Computed values

crystal & symmetry & system & theory & remark & result \\
\hline
V2W2S7Te & P3m1 & on the lattice of Nb2W2S7Te & DFT-LDA & - & electronic DOS in a window of about ±0.4 eV centered on the Fermi energy 0.394 states/eV per atom; spin polarization near E$_F$ -6.75 %; largest single-site spin moment (m$_{max}$) 0.427 Bohr magnetons \\
Ti$_5$MoBi$_2$ & I4/mmm & - & r2SCAN meta-GGA & - & electronic DOS in a window of about ±0.4 eV centered on the Fermi energy 0.858 states/eV per atom \\
Cr3Si-type V$_3$Ni & - & Nb on the vanadium site, sublattice concentration 1/24 & DFT (PBEsol) & - & electronic DOS in a window of about ±0.4 eV centered on the Fermi energy 1.320 states/eV per atom \\
TaNbPt$_2$S$_6$Se$_2$ & Cm & - & r²SCAN+D3(BJ) & - & electronic DOS in a window of about ±0.4 eV centered on the Fermi energy 0.399 states/eV per atom \\
NbVN$_2$ & Imm2 & - & vdW-DF & - & electronic DOS in a window of about ±0.4 eV centered on the Fermi energy 0.233 states/eV per atom \\
Ti$_4$Rh$_3$ & R$\bar{3}$ & - & TM & - & electronic DOS in a window of about ±0.4 eV centered on the Fermi energy 1.067 states/eV per atom \\
Sc$_4$Pd$_2$AuGa & R$\bar{3}$m & Sn on the Ga site, sublattice concentration 1/4 & HSE06 hybrid DFT & - & electronic DOS in a window of about ±0.4 eV centered on the Fermi energy 0.509 states/eV per atom \\
2H-niobium diselenide & - & Al on the Nb site, sublattice concentration 1/8 & r²SCAN+D3(BJ) & doubtful: the cells may differ in a second way, such as a distortion that only some of them made, so their differences needn't come from the stated change & electronic DOS in a window of about ±0.4 eV centered on the Fermi energy 0.566 states/eV per atom \\
MgAgCu & P4/nmm & - & r2SCAN meta-GGA & - & electronic DOS in a window of about ±0.4 eV centered on the Fermi energy 0.267 states/eV per atom \\
TiNiAl$_6$ & C2 & - & OFR2 & - & electronic DOS in a window of about ±0.4 eV centered on the Fermi energy 0.410 states/eV per atom \\
AgAuAl$_2$ & Pm & (1+1) SL & r²SCAN-L & - & electronic DOS in a window of about ±0.4 eV centered on the Fermi energy 0.233 states/eV per atom \\
Mo5CuAl2 & P-4m2 & neutral Mo vacancy (next to 4 Al, 2 Cu and 8 Mo), 32-atom cell & r²SCAN+SOC & - & electronic DOS in a window of about ±0.4 eV centered on the Fermi energy 0.593 states/eV per atom \\
Ge$_2$BiInTe$_5$ & P3m1 & neutral Te vacancy (site 4 of 5), cell size N$_{atoms}$ = 36 & HSEsol & - & electronic DOS in a window of about ±0.4 eV centered on the Fermi energy 0.235 states/eV per atom \\
TaNb$_2$Si$_3$C$_6$ & P3m1 & - & HSE06 hybrid DFT & - & electronic DOS in a window of about ±0.4 eV centered on the Fermi energy 0.239 states/eV per atom \\
Sb3Se4 & R-3m & - & rVV10 & - & electronic DOS in a window of about ±0.4 eV centered on the Fermi energy 0.445 states/eV per atom \\
ScCu$_4$As$_2$ & P4$_2$/mnm & - & DFT (PBEsol) & - & electronic DOS in a window of about ±0.4 eV centered on the Fermi energy 0.316 states/eV per atom \\